Computed values

Sb3Se6Si [No. 146] was studied in DFT (r2SCAN), where its net magnetic moment equals 0.00 μB per formula unit.

Mg2Mn3AlSe8 [R-3m] was studied in DFT (PBE) (remark: another spin order may be lower), where its net magnetic moment equals 12.00 μB per formula unit.

Hf2NiSi [No. 38] was studied in DFT (r2SCAN), where its net magnetic moment equals 0.00 μB per formula unit.

Within DFT (PBE), BiPr3Te3 [No. 161] (remark: 4f moments left out) is found to have a net magnetic moment of 0.00 μB per formula unit.

Within DFT (r2SCAN), Be8Ge8P15N [P1] is found to have a net magnetic moment of 0.00 μB per formula unit.

Within SCAN, Br3CsV [No. 194] (remark: not the ground state) is found to have a net magnetic moment of 3.0 μB per formula unit.

Within DFT (r2SCAN), Pt3Sn [I4/mmm] is found to have a net magnetic moment of 0.00 μB per formula unit.

Within r2SCAN+rVV10, Be4MgTe5 [No. 156] is found to have a net magnetic moment of 0.00 μB per formula unit.

Within DFT (PBEsol), BiFeO6PbSr [No. 216] (remark: not the ground state) is found to have a net magnetic moment of 2.95 μB per formula unit.

Within DFT (PBE), C2FV3 [No. 115] (remark: another spin order may be lower) is found to have a net magnetic moment of 1.84 μB per formula unit.

Au4IrZn5 [No. 123] was studied in DFT (r2SCAN), where its net magnetic moment equals 0.00 μB per formula unit.

InSbS3 [P21/m] was studied in r2SCAN+rVV10, where its net magnetic moment equals 0.00 μB per formula unit.

F6SnZr [No. 13] was studied in PBE0, where its net magnetic moment equals 0.00 μB per formula unit.

TaTi2 [No. 227] was studied in WC (remark: another spin order may be lower), where its net magnetic moment equals 1.54 μB per formula unit.

Within r2SCAN+U, GeNi3O15Ti5 [No. 4] is found to have a net magnetic moment of 0.00 μB per formula unit.

NaNdO6PbRh [No. 4] was studied in DFT (r2SCAN) (remark: 4f moments left out), where its net magnetic moment equals 0.00 μB per formula unit.